trigonal Sr3Ga3SbSi2O14 [P321], at 600 K / r2SCAN / third-order anharmonic force in classically sampled thermal configurations as a percent of the harmonic force: 21 / % of heat-carrying phonon scattering from 4ph processes: 27 / percent of lattice heat conduction due to interband phonon tunneling: 50
triclinic Ti2O(PO4)2 [P-1], at 300 K / r2SCAN / third-order anharmonic force in classically sampled thermal configurations as a percent of the harmonic force: 14